Calculated properties

With DFT (r2SCAN), we obtain for a C-for-Si substitution paired with a Si-site vacancy (C_Si–V_Si) in α-quartz silicon(IV) oxide (space group #154) (remark: C_Si–v_Si(-3) may not be converged; C_Si–v_Si can rearrange into a lower defect; v_Si(-3) may not be converged) a binding energy (C_Si⁰ + V_Si⁻³ ⇌ (C_Si-V_Si)⁻³, positive = bound) of 1.16 eV.

With PBE0, we obtain for an In-for-Sn substitution paired with an O-site vacancy (In_Sn–V_O) in rutile tin(IV) oxide a binding energy (In_Sn⁻¹ + V_O⁺² ⇌ (In_Sn-V_O)⁺¹, positive = bound) of 1.23 eV.

Calculations on a C-for-O substitution paired with a F-for-O substitution (C_O–F_O) in m-hafnium(IV) oxide with hybrid DFT (HSE06) (remark: C_O–F_O(+7) has rearranged away from the named sites; C_O–F_O(+7) may not be converged; the host may rearrange around C_O(+6); C_O(+6) may not be converged) yield a binding energy (Fermi level at the host's own trapped hole's level, positive = bound) of -1.20 eV.

Calculations on a Ca-for-La substitution paired with a Ca-for-La substitution (Ca_La–Ca_La) in rhombohedral lanthanum aluminium oxide with PBE0 yield a binding energy (Ca_La⁻¹ + Ca_La⁻¹ ⇌ (Ca_La-Ca_La)⁻², positive = bound) of -0.16 eV.

With hybrid DFT (HSE06), we obtain for a C-for-N substitution paired with a Mg-for-Al substitution (C_N–Mg_Al) in aluminium nitride a binding energy (E_F = E_v + E_g/2, positive = bound) of -0.69 eV, a binding energy (n-type limit, E_F = E_c, positive = bound) of -0.96 eV and a binding energy (neutral pair from neutral constituents, positive = bound) of 1.03 eV.

With hybrid DFT (HSE06), we obtain for a Li-for-Be substitution paired with an O-site vacancy (Li_Be–V_O) in wurtzite beryllium monoxide (remark: Li_Be–v_O(-3) is lower with its parts further apart) a binding energy (Li_Be⁻¹ + V_O⁻² ⇌ (Li_Be-V_O)⁻³, positive = bound) of -1.01 eV.

Calculations on a Cl-for-O substitution paired with a Si-for-Zr substitution (Cl_O–Si_Zr) in monoclinic zirconium(IV) oxide (space group #14) with hybrid DFT (HSE06) yield a binding energy (Cl_O⁺¹ + Si_Zr⁰ ⇌ (Cl_O-Si_Zr)⁺¹, positive = bound) of 1.51 eV.

Calculations on As on Si's site next to F on C's site in 4H-SiC (space group P63mc) with hybrid DFT (HSE06) yield a binding energy (p-type limit, E_F = E_v, positive = bound) of -1.23 eV, a binding energy (E_F = E_v + E_g/2, positive = bound) of 0.99 eV, a binding energy (n-type limit, E_F = E_c, positive = bound) of 2.46 eV and a binding energy (neutral pair from neutral constituents, positive = bound) of 2.58 eV.